First-principles data

r2SCAN run on Ag2O7Te2(1 1 0) surface (No. 74), a half-occupied layer of O termination above O and 2 O finished: work function Φ = 6.51 eV
r2SCAN run on AlPdY4Zn2(10-10) surface (No. 166), 4.3 Å thick film finished: work function Φ = 3.15 eV
PBEsol run on BaBi3(3 1 1) surface (No. 221), 4.6 Å thick film (remark: doubtful) finished: work function Φ = 2.92 eV
PBEsol run on STeY2(11-20) surface (No. 194), 10.0 Å thick film finished: work function Φ = 2.98 eV
HSE03 run on IrTaTi2(1 1 0) surface (No. 123), 8.7 Å thick film finished: work function Φ = 4.38 eV
r2SCAN run on ErSiTi(1 0 1) surface (No. 129), Ti termination above 2 Si finished: work function Φ = 3.60 eV
r2SCAN run on Ni2SbZr(0001) surface (No. 194), a half-occupied layer of Ni termination above Zr finished: work function Φ = 4.03 eV
HSE06 run on B3C2Gd2(0 1 0) surface (No. 65), 13.6 Å thick film finished: work function Φ = 5.26 eV